{"formula": "LaAu2Al4Ge", "sg": "P4/nmm", "xc": "r²SCAN", "conventional cell volume (Z = 2) [Å³]": 312.0}